Formula & Space group & Method & Remark & Ratio of bulk to shear moduli (K/G) & Speed of longitudinal sound waves [km s⁻¹] & Sound velocity v$_T$ (shear mode) [km s⁻¹] & Debye velocity [km s⁻¹] & θ$_D$ [K] & Lower limit of lattice thermal conductivity [W/mK] \\
\hline
Zn$_2$Ag$_2$MgBa & P-3m1 & r²SCAN & metallic, and in good metals electrons carry most of the heat & 2.55 & 3.52 & 1.79 & 2.00 & 209 & 0.48 \\
CrMo$_4$ & I4/m & r²SCAN & metallic, and in good metals electrons carry most of the heat & 1.89 & 6.31 & 3.51 & 3.91 & 472 & 1.2 \\
Al$_3$FeZr$_2$ & P6$_3$/mmc & r²SCAN & metallic, and in good metals electrons carry most of the heat & 1.32 & 6.83 & 4.19 & 4.63 & 536 & 1.3 \\
MgRuGe4 & I4/mcm & r²SCAN & metallic, and in good metals electrons carry most of the heat & 1.24 & 5.33 & 3.32 & 3.66 & 425 & 1.0 \\